First-principles data

TlSrZnBr$_{5}$ (thallium strontium zinc bromide) (C2/c, monoclinic) | r²SCAN+rVV10 | E$_{hull}$ 60 meV per atom | cohesive energy (E$_{coh}$) 3.15 eV/atom | mass per unit volume 4.49 g/cm³ | spin-orbit-corrected formation energy per atom -1.454 eV/atom
LiMn(PO4)2 (P-1) | r²SCAN+U | E$_{hull}$ 94 meV per atom | mass per unit volume 3.35 g/cm³